Compound & Space group & System & Method & Result \\
\hline
Hf2Ti3Sb2 & C2/m & - & r2SCAN & states at the Fermi level per eV per atom of its element (Hf 5d) 0.42; states at the Fermi level per eV per atom of its element (Ti 3d) 0.76; states at the Fermi level per eV per atom of its element (Sb 5s) 0.011; states at the Fermi level per eV per atom of its element (Sb 5p) 0.068 \\
Cs3Rb(O2)4 & I-42m & - & r²SCAN+rVV10 shifted to the HSE06 gap & calculated onset above band gap 0.10 eV; onset of direct absorption at 10 per μm 2.72 eV; direct absorption at 589 nm 0.00 per μm; efficiency of an ideal solar cell 0.5 μm thick by direct absorption 7.2 % \\
BNbO4 & F-43m & - & G0W0+BSE & binding energy of the lowest direct exciton 2.112 eV; energy of the lowest bright exciton 5.510 eV; refractive index at 589 nm with excitons 1.687 \\
barium magnesium pyrophosphate (BaMgP2O7) & P21/c & CB electrons & r²SCAN with spin–orbit coupling & highest power factor over relaxation time (300 K) 3.0 ×10¹⁰ W/(m K² s); highest power factor over relaxation time (600 K) 8.5 ×10¹⁰ W/(m K² s); highest power factor over relaxation time (900 K) 15 ×10¹⁰ W/(m K² s) \\